Computed values

Crystal  Space group  Theory  Result
orthorhombic FrGdCdTe3  Cmcm, orthorhombic  r²SCAN+rVV10  electron m* (∥ c) 22 m_e; m_e* along a 39 m_e
rhombohedral La3O3Se  R-3, rhombohedral  r²SCAN  effective mass of electrons in the (001) plane 0.83 m_e; electron m* (∥ c) 1.2 m_e
CaW2O6  C2/m  r²SCAN+U  effective electron mass in the b direction 2.3 m_e; electron effective mass m_e* at 6° from a 3.6 m_e; conduction-band effective mass at 6° from the normal to the (001) plane 8.0 m_e
monoclinic NaRaBS3  C2/m, monoclinic  r²SCAN  electron m* (∥ c) 0.98 m_e; effective electron mass in the b direction 1.1 m_e; effective electron mass along a* 4.1 m_e
trigonal CsRbCd2Sb2  P-3m1, trigonal  r²SCAN+rVV10  effective mass of electrons in the (001) plane 0.036 m_e; electron m* (∥ c) 0.67 m_e
gittinsite (CaZrSi2O7)  -  r²SCAN  effective electron mass along c* 2.4 m_e; m_e* along a 4.2 m_e; effective electron mass in the b direction 5.2 m_e
orthorhombic SbAsSe3  Pnma, orthorhombic  r²SCAN+rVV10  effective electron mass in the b direction 0.096 m_e; m_e* along a 0.20 m_e; electron m* (∥ c) 0.85 m_e
monoclinic Ag3BiCl7  Cm, monoclinic  r²SCAN+rVV10  effective electron mass in the b direction 9.4 m_e; conduction-band effective mass at 25° from the normal to the (001) plane 38 m_e
rhombohedral Pr3Mn2Sb3O14  R-3m, rhombohedral  r²SCAN+U  effective mass of electrons in the (001) plane 0.40 m_e; electron m* (∥ c) 0.45 m_e
monoclinic BaPt(CN)4·4H2O  C2/c, monoclinic  r²SCAN+rVV10  electron m* (∥ c) 0.15 m_e; effective electron mass in the b direction 13 m_e; effective electron mass along a* 15 m_e
LiCaAs  Pnma  r²SCAN  effective electron mass in the b direction 0.38 m_e; electron m* (∥ c) 0.76 m_e; m_e* along a 1.3 m_e
rhombohedral Ga3Sn(BO3)4  R32, rhombohedral  r²SCAN  effective mass of electrons in the (001) plane 4.6 m_e; electron m* (∥ c) 2.2 m_e
rhombohedral LaCu3Se3  R-3, rhombohedral  r²SCAN  effective mass of electrons in the (001) plane 0.93 m_e; electron m* (∥ c) 0.81 m_e
monoclinic HoMoO4Cl  C2/m, monoclinic  r²SCAN  electron effective mass m_e* at 25° from a 1.2 m_e; effective electron mass in the b direction 1.5 m_e; conduction-band effective mass at 25° from the normal to the (001) plane 2.1 m_e
monoclinic Rb2NaPuO4  P2/m, monoclinic  r²SCAN  electron m* (∥ c) 11 m_e; effective electron mass in the b direction 29 m_e
monoclinic K2YNpTe4  P2/m, monoclinic  r²SCAN+rVV10  effective electron mass in the b direction 0.48 m_e; electron effective mass m_e* at 4° from a 0.55 m_e; conduction-band effective mass at 4° from the normal to the (001) plane 0.78 m_e
monoclinic Sm2OS2  P21/c, monoclinic  r²SCAN  effective electron mass in the b direction 1.2 m_e; effective mass of electrons at an angle of 4° to the crystallographic c axis 1.9 m_e; CB effective mass m_e* at 4° from the a* direction 15 m_e
monoclinic C7H8ClNO  P21/c, monoclinic  r²SCAN+rVV10  conduction-band effective mass at 4° from the normal to the (001) plane 2.3 m_e; effective electron mass in the b direction 5.5 m_e; electron effective mass m_e* at 4° from a 8.6 m_e
CoIn(BO3)2  R-3  r²SCAN+U  effective mass of electrons in the (001) plane 6.6 m_e; electron m* (∥ c) 5.7 m_e
FrTbO2  P63/mmc  r²SCAN  effective mass of electrons in the (001) plane 0.35 m_e; electron m* (∥ c) 0.75 m_e
rhombohedral Mn3FeO8  R-3m, rhombohedral  r²SCAN+U+rVV10  effective mass of electrons in the (001) plane 1.3 m_e; electron m* (∥ c) 1.6 m_e
orthorhombic K2CuMnS4  Fddd, orthorhombic  r²SCAN  effective electron mass in the b direction 0.56 m_e; electron m* (∥ c) 1.3 m_e; m_e* along a 3.0 m_e
orthorhombic K2TiP2  Ibam, orthorhombic  r²SCAN+rVV10  electron m* (∥ c) 1.5 m_e; m_e* along a 2.6 m_e; effective electron mass in the b direction 3.2 m_e
triclinic CrTiO4(SO4)  P1, triclinic  r²SCAN  electron mass 14° off the [011] direction 1.7 m_e; electron mass 22° off the [110] direction 4.2 m_e; electron mass 16° off the [101] direction 13 m_e